HSE06 gives B on Si's site next to a vacancy of Ge in zinc-blende SiGe (F-43m) (an ordered alloy) (remark: B_Si–v_Ge(0) can rearrange into a lower defect) a net spin moment (charge 0) of 1 μB.
r2SCAN gives Ag₂Au₉Mg (P4/mmm) a nearest neighbours (Au–Au) of 2.88 Å, a nearest neighbours (Mg–Au) of 2.88 Å and a nearest neighbours (Ag–Au) of 2.90 Å.
r2SCAN predicts that interstitial copper diffusion in corundum aluminum oxide (charge state +1) has a migration barrier (within the (0 0 1) plane) of 1.88 eV and a upper bound on the migration barrier (in all three dimensions) of 2.62 eV.
r2SCAN gives O₇Pr₃Re (Cmcm) a field gradient Vzz (Re) of -15.9 ×10²¹ V/m², a field gradient's asymmetry (Re) of 0.19, a quadrupole coupling size (Re) of 745 MHz and a highest NQR line (Re) of 222 MHz.
optB88-vdW predicts that MoSe₆W₂ (P-6m2) (under an applied pressure of 1 GPa) (remark: doubtful) has a mean electron mass of 0.61 electron masses.
r²SCAN with HSE06 band edges gives a V_{Zr} center in zirconium nickel tin half-Heusler (Δμ at the growth limit of lowest defect ΔHf) (remark: further charges may be stable) a formation energy with Fermi level in mid gap of 3.35 eV.
r2SCAN gives O₆Pd₃Rh (Cmmm) a nearest neighbours (Pd–O) of 1.96 Å and a nearest neighbours (Rh–O) of 2.05 Å.
r²SCAN+rVV10 gives Ag₄Sb₂Sr (R-3m) a net moment of 0.00 μB per atom.